First-principles data

[PET-OMAD-S (machine-learned potential)] 1T-PdTe₂: unit cell volume (Z = 1) = 71.27 Å³
[DFT (PBEsol)] LuTaN₂ in P6₃/mmc: unit cell volume = 90.80 Å³, number of atoms in the cell = 8
[DFT (PBE)] WTi₄C₅ in R3̄m: unit cell volume (hexagonal axes, Z = 3) = 306.9 Å³, volume per atom = 10.23 Å³
[r2SCAN meta-GGA] Ra₃La₄O₉ in R3: unit cell volume (hexagonal axes) = 974.9 Å³, number of formula units Z = 3
[DFT (PBEsol)] KCrS₂ in P3̄m1: unit cell volume = 79.19 Å³, number of formula units Z = 1
[r2SCAN meta-GGA] Ni₅PdAgBi in Amm2: unit cell volume = 216.3 Å³, number of formula units Z = 2, volume per atom = 13.52 Å³
[r2SCAN+rVV10] Rb₂CaBr₄ in I4/mmm: unit cell volume (14 atoms) = 533.0 Å³, volume per atom = 38.07 Å³
[r2SCAN+U+rVV10] ferberite (FeWO₄) in P2/c: unit cell volume (Z = 2) = 133.8 Å³, volume per atom = 11.15 Å³
[r2SCAN meta-GGA] Hg2Ge2PAs3 in Pc: unit cell volume = 394.5 Å³, number of formula units Z = 2
[r2SCANh] W₂O₅I₂ in C2/c: unit cell volume (36 atoms) = 733.3 Å³
[MACE-MPA-0+D3(BJ) (machine-learned potential)] Ba₂CaTi₃O₉ in P4/mmm: unit cell volume (15 atoms) = 186.2 Å³
[r2SCAN meta-GGA] BaYF₅ in P4/mmm: unit cell volume (7 atoms) = 98.70 Å³